Simulation summary

- CoSi2Y in Cmcm, No. 63: r2SCAN ħω_p,a 5.0 eV, plasma frequency along the b axis 2.8 eV, c-axis plasma frequency 5.8 eV
- hexagonal Mg2Ni: r2SCAN plasma frequency 4.1 eV, ⟨v_F²⟩^(1/2) 0.49 ×10⁶ m/s, DOS at EF summed over both spin channels 0.47 per eV per atom, electron-phonon coupling parameter λep 0.27, electron–phonon transport coupling constant λtr 0.28, energy below which phonons contribute 50% of the transport coupling constant λtr 14 meV
- Y3SiTe2 in Immm: r2SCAN ħω_p,a 3.7 eV, plasma frequency along the b axis 4.0 eV, c-axis plasma frequency 3.2 eV
- NiIr7 in Fm-3m: PBEsol Drude plasma energy ħω_p in the majority-spin channel 5.5 eV, electron-phonon coupling strength in the majority-spin channel 0.41, transport e-ph coupling strength of majority-spin electrons 0.46, minority-spin plasma energy 5.9 eV, minority-spin density of states at the Fermi level 0.52 per eV per atom, electron-phonon coupling strength in the minority spin channel 0.50
- ScPdPt2 in P4/mmm: PBEsol + spin-orbit coupling plasma frequency 4.3 eV, ⟨v_F²⟩^(1/2) 0.36 ×10⁶ m/s, Allen–Dynes logarithmically averaged phonon energy 14 meV, coupling-weighted RMS phonon energy 16 meV, λ⟨ω²⟩ 77 meV², phonon energy ħω where cumulative λ(ω) reaches λ/2 14 meV
- Ir2Mg in P63/mmc, No. 194: r2SCAN plasma frequency 4.6 eV, ⟨v_F²⟩^(1/2) 0.41 ×10⁶ m/s, Allen–Dynes logarithmically averaged phonon energy 11 meV, coupling-weighted RMS phonon energy 14 meV, λ⟨ω²⟩ 130 meV², phonon energy ħω where cumulative λ(ω) reaches λ/2 12 meV
- Nb3Te2 in I4/mmm, No. 139: PBEsol + spin-orbit coupling plasma frequency 4.1 eV, ⟨v_F²⟩^(1/2) 0.53 ×10⁶ m/s, DOS at EF summed over both spin channels 0.51 per eV per atom, electron-phonon coupling parameter λep 0.43, electron–phonon transport coupling constant λtr 0.45, energy below which phonons contribute 50% of the transport coupling constant λtr 18 meV
- Nb2CTeS in P3m1: r2SCAN ħω_p,a 2.3 eV, c-axis plasma frequency 0.56 eV